Ac2ThN2H4 (space group I-4m2); r2SCANh; unit cell volume: 301.7 Å³; number of atoms in the cell: 18
L12 Pt3Sn (space group Pm-3m); DFT (PBEsol); unit cell volume (4 atoms): 64.30 Å³; volume per atom: 16.07 Å³